| formula | space group | method | result |
|---|---|---|---|
| MgCd$_{3}$Zn$_{2}$S$_{6}$ | Cm, No. 8 | PET-OMat-S (machine-learned potential) | unit cell volume 565.4 Å³; number of atoms in the cell 24; volume per atom 23.56 Å³ |
| InPS2Se2 | P1 | B1WC | conventional cell volume 153.2 Å³; number of formula units Z 1; volume per atom 25.53 Å³ |
| Fe$_{3}$VO$_{7}$ | R3m, No. 160 | r²SCAN+U | unit cell volume (hexagonal axes, 33 atoms) 408.2 Å³; volume per atom 12.37 Å³ |
| SrCa2Zn | P4mm | r²SCAN | unit cell volume 144.2 Å³; number of atoms in the cell 4 |
| PbSb2O6-type manganese antimonate | - | SevenNet-l3i5 (machine-learned potential) | conventional cell volume (Z = 1) 114.5 Å³ |
| TbFeO3 | Pnma | r²SCAN+rVV10 | unit cell volume 223.4 Å³; number of atoms in the cell 20; volume per atom 11.17 Å³ |
| Bi3SbS3Te3 | Pm | PET-OMat-S+D3(BJ) (machine-learned potential) | cell volume (Z = 1) 290.1 Å³ |
| Zn$_{5}$S$_{2}$Te$_{3}$ | Imm2, No. 44 | HSE06 | unit cell volume 501.7 Å³; number of formula units Z 2 |
| rock-salt TiC | Fm-3m | GFN1-xTB (tight binding) | cell volume V (Z = 4) 78.38 Å³ |
| VPBr | P6$_{3}$mc, No. 186 | PBE+D3(BJ) | unit cell volume (6 atoms) 108.9 Å³ |
| SrRuPF | P4/nmm, No. 129 | r²SCAN+rVV10 | volume of the conventional unit cell 137.9 Å³; number of formula units Z 2 |
| BaSrPCl | P4/mmm, No. 123 | r²SCAN | conventional cell volume 126.9 Å³; number of atoms in the cell 4; volume per atom 31.71 Å³ |
| LiSr$_{2}$AuO$_{4}$ | P4/mmm, No. 123 | SevenNet-0 (machine-learned potential) | conventional cell volume 115.4 Å³; number of formula units Z 1 |
| NbMo$_{3}$SSe$_{7}$ | Pm, No. 6 | rev-vdW-DF2 | unit cell volume (12 atoms) 244.9 Å³; volume per atom 20.41 Å³ |
| MnAg11O2 | C2/m | r²SCAN | cell volume V 443.0 Å³; number of formula units Z 2 |
| Ti3Mo2Au | P4/mmm | r²SCAN | conventional cell volume (6 atoms) 96.60 Å³ |
| ordered Ga$_{0.5}$Al$_{0.5}$P | R3m, No. 160 | PBEsol | cell volume (hexagonal axes, 24 atoms) 487.0 Å³ |
| CsRbSnBr$_{2}$Cl$_{4}$ | I$\bar{4}$m2, No. 119 | LDA | volume of the unit cell (18 atoms) 515.9 Å³; volume per atom 28.66 Å³ |
| Zr$_{2}$HgN | Cmcm, No. 63 | vdW-DF3-opt1 | unit-cell volume (16 atoms) 264.9 Å³ |
| ordered K$_{0.5}$Na$_{0.5}$ZnP | P$\bar{3}$m1, No. 164 | PBEsol | conventional cell volume (6 atoms) 129.8 Å³ |
| K$_{2}$AgSb | Cmcm, No. 63 | PBEsol | volume of the unit cell 529.7 Å³; number of atoms in the cell 16; volume per atom 33.11 Å³ |
| CdZn3S2Te2 | Cmm2 | PBE | volume of the conventional unit cell (16 atoms) 421.6 Å³; volume per atom 26.35 Å³ |
| β-zirconium monosilicide | Cmcm, No. 63 | LDA | cell volume (8 atoms) 135.0 Å³; volume per atom 16.88 Å³ |
| ordered HfZrGe$_{0.5}$Si$_{0.5}$ | C2, No. 5 | PET-MAD-S 1.6 (machine-learned potential) | unit cell volume (12 atoms) 232.0 Å³; volume per atom 19.33 Å³ |